As2 Bi4 Se3 (P$\bar{3}$m1) was studied in DFT (r2SCAN), where its total magnetic moment equals 0.00 μB/formula unit.

Within DFT (r2SCAN), B3 Cr2 La2 (R$\bar{3}$m) is found to have a magnetic moment of 0.00 μB per formula unit.